Calculated properties

Calculations on a dilute Ga solute in L10 MnIr [P4/mmm] with r²SCAN (remark: it replaces Ir; with a chemical potential of -0.66 eV for the replaced atom) yield a heat of solution from its element of -0.85 eV.
Calculations on a dilute P solute in Ta2Ge [Pnma] with r²SCAN (remark: it replaces Ge; with a chemical potential of -0.87 eV for the replaced atom) yield a heat of solution from its element of -1.84 eV.
With r²SCAN, we obtain for a single copper impurity atom in cubic Mo3 N1 Pd2 [P4132] (remark: it replaces Pd; with a chemical potential of -0.17 eV for the replaced atom) a heat of solution from its element of -0.16 eV.
Calculations on a single arsenic impurity atom in CrB-type YGe with r²SCAN (remark: it replaces Ge; with a chemical potential of -0.73 eV for the replaced atom) yield a heat of solution from its element of -1.34 eV.
Calculations on the dilute point defect Mg_{Mo} in tetragonal molybdenum monoboride with r²SCAN (remark: with a chemical potential of -0.75 eV for the replaced atom) yield a heat of solution from its element of 0.37 eV.
Calculations on a single aluminum impurity atom in tau-boride Ta2Ni21B6 with r²SCAN (remark: it replaces Ta; with a chemical potential of -1.81 eV for the replaced atom) yield a heat of solution from its element of -1.95 eV.
With r²SCAN, we obtain for a dilute Sn solute in WFe2 [P63/mmc] (remark: it replaces W; with a chemical potential of 0.0 eV for the replaced atom) a heat of solution from its element of 0.21 eV.
Calculations on a single copper impurity atom in tetragonal iridium oxide [P42/mnm] with r²SCAN (remark: it replaces Ir; with a chemical potential of -0.65 eV for the replaced atom) yield a heat of solution from its element of 0.36 eV.
With r²SCAN, we obtain for a single yttrium impurity atom in monoclinic Al8 Mo3 [C2/m] (remark: it replaces Al; with a chemical potential of -0.44 eV for the replaced atom) a heat of solution from its element of 1.18 eV.
Calculations on a single arsenic impurity atom in orthorhombic Pd1 Yb3 [Pnma] with r²SCAN (remark: it replaces Pd; with a chemical potential of -2.06 eV for the replaced atom) yield a heat of solution from its element of -2.97 eV.
With r²SCAN, we obtain for a single silicon impurity atom in eta-AuSn4 [Ccce] (remark: it replaces Sn; with a chemical potential of 0.0 eV for the replaced atom) a heat of solution from its element of 0.81 eV.
Calculations on a single silver impurity atom in beta-nickel monoaluminide with r²SCAN (remark: it replaces Al; with a chemical potential of -1.14 eV for the replaced atom) yield a heat of solution from its element of 0.82 eV.
With r²SCAN, we obtain for a single chromium impurity atom in alpha-hafnium (remark: it replaces Hf) a heat of solution from its element of 0.85 eV, a heat of solution at saturation of 0.85 eV, a change of volume of -6.1 Å³ per solute atom and a solute moment of 3.7 μB.
With r²SCAN, we obtain for a single silicon impurity atom in Chevrel-phase SrMo6S8 (remark: it replaces S; with a chemical potential of -1.55 eV for the replaced atom) a heat of solution from its element of 1.07 eV.
With r²SCAN, we obtain for a single molybdenum impurity atom in hexagonal ditantalum nitride [P-31m] (remark: it replaces Ta; with a chemical potential of -0.39 eV for the replaced atom) a heat of solution from its element of 0.69 eV.
With r²SCAN, we obtain for a dilute Ir solute in silver subfluoride (Ag2F) [P-3m1] (remark: it replaces Ag; with a chemical potential of -0.2 eV for the replaced atom) a heat of solution from its element of 2.45 eV.
Calculations on a single copper impurity atom in cubic Ga4 Mn1 [Im-3m] with r²SCAN (remark: it replaces Ga; with a chemical potential of -0.08 eV for the replaced atom) yield a heat of solution from its element of 0.52 eV.
Calculations on a single tungsten impurity atom in insizwaite (platinum dibismuthide) with r2SCAN+rVV10 (remark: it replaces Bi; with a chemical potential of -0.26 eV for the replaced atom) yield a heat of solution from its element of 2.96 eV.
Calculations on a dilute As solute in ScMnGe [P-62m] with r²SCAN (remark: it replaces Ge; with a chemical potential of -1.44 eV for the replaced atom) yield a heat of solution from its element of -2.15 eV.